Calculated properties

Al3Sc(111) on RuB2(110) (ruthenium diboride structure) by r²SCAN+rVV10 -> vertical distance across the interface 1.80 Å
Co2CuCsCl8 [R-3, rhombohedral] by r²SCAN+U+rVV10 -> hole effective mass in the ab plane 3.2 m_0, hole mass parallel to the c-axis 6.3 m_0
Ir3Ta [P63/mmc, hexagonal] by MACE-MPA-0 (machine-learned potential) -> formation energy -0.62 eV atom⁻¹
C12H13Br2OP [Cc, monoclinic] by r²SCAN+rVV10 -> 2p orbital population per O atom (occupied states) 4.9, occupied O 2p band center relative to the valence band maximum -1.97 eV, 4p orbital population per Br atom (occupied states) 5.1, occupied Br 4p band center relative to the valence band maximum -1.41 eV
Co3AgSn3 [Cm] by DFT-r2SCAN -> density of electronic states g(E) within roughly 0.2 eV on either side of the Fermi level 0.674 states/eV per atom, near-EF spin polarization -44.28 %, largest single-site spin moment (m_max) 1.478 μ_B
GdNiSb [F-43m] by r²SCAN and HSE06 -> maximum polar LO phonon wavenumber 180 cm-1
MoCs2O2S2 [C2/c, monoclinic] by r²SCAN + SOC -> valence-band spin splitting 0.00 meV, valence-band spin-splitting coefficient α 0.00 eV Å, spin-splitting energy ΔE (CB) 0.00 meV, spin-splitting coefficient αCB 0.00 eV Å
C20H13ClO3 [P-1, triclinic] by DFT-r2SCAN -> r2SCAN Eg w/o SOC 3.20 eV
Ba4SbAsO [I4mm, tetragonal] by r²SCAN and r²SCAN+rVV10 (remark: signs depend on the cell's orientation) -> ionic Pockels tensor component r33^ion -2.84 pm/V, ionic Pockels tensor component r51^ion 3.22 pm/V, ionic Pockels tensor component r13^ion 1.97 pm/V
PuNa2KI6 [R3, rhombohedral] by r²SCAN+U -> magnetic moment 0.50 Bohr magnetons per atom
Cs2HfBi2 [Ibam] by DFT-HSE06 -> theoretical bandgap 0.64 eV
MgLa5 [R32, rhombohedral] by DFT-r2SCAN -> C11 42.2 GPa, C12 16.2 GPa, C13 15.7 GPa, C33 38.4 GPa, C44 13.5 GPa, C14 0.6 GPa
NiTaCs2Se4 [C2/c, monoclinic] by r²SCAN+rVV10 -> mean Cs Bader volume 38.8 Å3, mean Ni Bader volume 14.6 Å3, mean Ta Bader volume 15.9 Å3, mean Se Bader volume 38.3 Å3
Li2Ge2O5 [Ccc2] by DFT-r2SCAN -> 4s orbital population per Ge atom (occupied states) 0.6, occupied Ge 4s band center relative to the valence band maximum -7.30 eV, 4p orbital population per Ge atom (occupied states) 1.0, occupied Ge 4p band center relative to the valence band maximum -3.87 eV, 2p orbital population per O atom (occupied states) 5.1, occupied O 2p band center relative to the valence band maximum -2.02 eV
In5Zr2Mg [Pbam, orthorhombic] by DFT-r2SCAN (remark: metallic, and in good metals electrons carry most of the heat) -> ratio of bulk to shear moduli (K/G) 2.04, longitudinal sound velocity 4.26 km/s, transverse acoustic velocity 2.32 km/s, average elastic wave velocity vm 2.59 km/s, θD 276 K, lower limit of lattice thermal conductivity 0.63 W/mK
Zn7Ag2La3 [R-3m, rhombohedral] by DFT-r2SCAN -> ħω_p 3.56 eV, root-mean-square Fermi velocity 4.17 ×10⁵ m/s, ρ0λ product 17.1 ×10⁻¹⁶ Ω m², min. plasma freq. 3.44 eV, ωp,max 3.63 eV, electrical resistivity times electron mean free path (ρ·λ) for transport along the best axis 16.7 ×10⁻¹⁶ Ω m²
In4Ag3 [P-3, trigonal] by DFT-r2SCAN -> ħω_p 5.19 eV, root-mean-square Fermi velocity 8.71 ×10⁵ m/s, ρ0λ product 17.1 ×10⁻¹⁶ Ω m², min. plasma freq. 4.85 eV, ωp,max 5.82 eV, electrical resistivity times electron mean free path (ρ·λ) for transport along the best axis 13.9 ×10⁻¹⁶ Ω m²
AgSeCl [C2/m] by r²SCAN+rVV10 -> formation energy -0.38 eV atom⁻¹
Ga3Pt5 [Pbam, orthorhombic] by DFT-r2SCAN -> bandwidth of hyperbolic dispersion 0.00 eV, average interband ε₂ between 800 and 2500 nm 33
Al6Au12Ba [R-3m, rhombohedral] by DFT-r2SCAN -> ρλ figure of merit along the worst transport axis 19.2 ×10⁻¹⁶ Ω m²
C2H4AgN3S2 [P21/c, monoclinic] by r²SCAN+rVV10 -> Ag-site Vzz -9.77 ×10²¹ V/m², ηQ(Ag) 0.30
Ni6CrV [Pmm2, orthorhombic] by DFT-r2SCAN -> magnetic moment 0.00 Bohr magnetons per atom
(100) PtCuSrGe2 surface [I-4m2, tetragonal], 6.4 Å film by HISS -> electron work function 3.73 eV
(010) Cd3LiRbO4 surface [Cm, monoclinic], 5.5 Å film by DFT-PBEsol -> surface formation energy 0.78 J/m²
MnSrSb2 [P4/nmm, tetragonal], +1.5% biaxial strain in the (001) plane, other dimensions held by TPSS -> theoretical bandgap 0.00 eV
Mn2FeO6 [P-31m] by r²SCAN+U+rVV10 -> theoretical density 4.66 g/cm^3, formation energy with respect to competing phases 173 meV per atom
stetindite (CeSiO4) by DD-r²SCANH with spin-orbit coupling -> theoretical bandgap 3.54 eV
Ba2InTaO6 [Fm-3m], (100) surface, ending in InTaO4 over O, from the bulk band edges by DFT-r2SCAN -> E_vac − E_CBM 1.43 eV
Ga3NiSr3 [C2/m, monoclinic] by DFT-r2SCAN -> C46 5.8 GPa
AlAu6Ti5 [Immm, orthorhombic] by DFT-r2SCAN -> mean Ti Bader volume 11.0 Å3, mean Au Bader volume 23.7 Å3, mean Al Bader volume 5.8 Å3
Ni4Y3B4N3 [I4/mmm, tetragonal] by DFT-r2SCAN -> DOS at the Fermi level 0.38 per eV per atom
Ta6BaO16 [Amm2, orthorhombic] by r²SCAN + SOC -> valence-band spin splitting 1 meV, spin-splitting energy ΔE (CB) 1 meV, spin-splitting coefficient αCB 0.12 eV Å